| formula | symmetry | functional | result |
|---|---|---|---|
| ZrNbAl6 | P4/mmm | r2SCAN meta-GGA | bulk modulus B 122 GPa |
| BaIr | R-3m | LAK | calculated band-gap energy 0.0 eV |
| La2CuFeO6 | P2_1/c | r2SCAN+U | energy above the hull (EAH) 0.0 meV atom⁻¹; calculated density 6.91 g cm⁻³ |
| AcPdI | R-3m | HSE06 hybrid DFT | calculated smallest valence-to-conduction band separation at the same k-point 0.62 eV; calculated Eg (with SOC) 0.57 eV; calculated smallest direct gap including spin–orbit coupling (SOC) 0.64 eV |